compound	space group	system	functional	mean specific surface energy [J/m2]	azimuthally averaged mean surface stress (tensile > 0) [N/m]
Cu2O	P2_1/m	(1 2 0) facet, terminated by a half-occupied layer of Cu, with O beneath	r²SCAN	0.62	0.1